Calculated properties

Crystal  Space group  Case  Functional  Remark  Result  experiment
Bi2PdAuO6  P21/c  -  r2SCAN  -  elastic constant C44 37.3 GPa; elastic constant C55 39.5 GPa; elastic constant C66 2.5 GPa; elastic constant C15 -7.4 GPa; elastic constant C25 -8.6 GPa; elastic constant C35 -6.6 GPa  -
ScGaF₆  No. 225  -  r²SCAN with spin–orbit coupling  -  spin-orbit split-off energy 0.033 eV; valence-band spin splitting Δv 0.00 meV; valence-band spin-splitting coefficient α 0.00 eV Å; SOC-induced conduction-band spin splitting 0.00 meV; conduction-band spin-splitting constant α 0.00 eV Å  -
YRhPdAu  No. 47  -  r2SCAN  -  elastic shear modulus 61.3 GPa; Young's modulus E 161 GPa; Poisson's ratio 0.32; density 11.8 g cm⁻³; incompressibility K 147 GPa; universal anisotropy factor AU 0.43  -
ScMgZn2  Cmcm  -  r2SCAN  -  V/N 17.7 Å^3/atom  -
Mo4Mn2Al3C3  C2/c  -  r2SCAN  -  magnetic moment 0.44 μ_B/atom  -
Ca2HfRh5Si2  P4/mbm  -  r2SCAN  -  magnitude of e²qQ/h at the Hf site 105 MHz; highest NQR transition frequency for Hf 22.4 MHz; principal EFG component Vzz at the Si site -0.93 ×10²¹ V/m²; EFG asymmetry (Si) 0.28  -
C₁₄H₁₁N₂O₁₁Tb  No. 2  -  r²SCAN+rVV10  -  bulk modulus B 29 GPa  -
C12H14Cl2O5S  P-1  -  HSE06  -  calculated minimum direct band gap 3.13 eV; calculated E_gap with SO coupling 3.12 eV  -
hexagonal zinc metatitanate  -  Ge(Ti), site fraction 1/8  r2SCAN  -  calculated maximum gap around the Fermi energy 3.462 eV; calculated E_LUMO − E_HOMO 3.462 eV  undoped ZnTiO3 (R-3): band gap = 3.1 eV
CaSn₂F₆  No. 2  Fᵢ  r²SCAN+rVV10 with HSE06 band edges  -  no-phonon line energy for electron trapping by the defect in charge state 0 2.70 eV; E_rel (e⁻ capture at q = 0) 1.57 eV; Eem (radiative e⁻ capture, initial charge 0) 1.12 eV; photoluminescence linewidth at 300 K for recombination of a conduction-band electron with the defect in charge state 0 0.75 eV  -
Zr₄Ru₇Ge₆  No. 229  neutral V(Zr), 34-site supercell, all Δμ = 0 relative to the elemental phases  HSE06  doubtful: it includes the strain energy of another functional's geometry  formation enthalpy 5.44 eV  -
C40 vanadium disilicide  -  uniaxial [0001] strain of -2%  PBEsol+DMFT  -  maximum PM-phase persistent d-shell moment 0.210 μB; maximum instantaneous local moment of a d shell 1.824 μB; quasiparticle mass enhancement factor m*/mb 1.198  -
non-crystalline Zr₆₄W₃₆ (at.%)  -  -  r2SCAN  a learned potential made the glass  density 10.050 g cm⁻³; mean number of nearest neighbours 12.58; mean bond length 3.092 Å; formation energy per atom (E_form) 0.210 eV per atom  -
YSc₂Se₄  No. 63  -  r2SCAN  -  mean interband ε″ (800–2500 nm) 7.4  -
Mg₂Pd₃Au₃  No. 47  -  r2SCAN  -  elastic constant C44 76.2 GPa; elastic constant C55 77.1 GPa; elastic constant C66 70.1 GPa  -
TaGeAs  No. 129  (001) surface plane  RPBE  on (001), next to As and Ta  Ea(H₂(g) dissociative adsorption, RPBE) 1.047 eV; RPBE transition-state energy for H₂ dissociation 1.05 eV; E_ads(dissociated H₂, adjacent fragments, RPBE) 0.34 eV  -